* TaN(10-10) [P-62m] covered by hexagonal Sc5Ge3(10-10): r2SCAN+rVV10 work of separation 3.79 J/m², shortest distance across 2.08 Å, contact potential -0.672 eV